DFT results

Q: What does HSE06 hybrid DFT give for monoclinic Cr1 Mn1 S4 V1 (Cm, #8)?
A: The calculated minimum direct energy gap is 0.53 eV.

Task: estimate the HSE06 hybrid DFT result for orthorhombic F7 Mn1 Rb1 Zr1 (Cmcm, #63).
Answer: calculated minimum direct energy gap 6.01 eV